According to r²SCAN, Zr$_3$Rb$_2$OF$_{12}$ (space group R$\bar{3}$m, rhombohedral) has a distance to the next valence band of 0.00 eV.